Calculated properties

Formula  Symmetry  Theory  Density of states within about 0.2 eV of the Fermi level [states/eV per atom]
Zn$_{6}$NbHf  P4/mmm  HSE06 hybrid DFT  0.392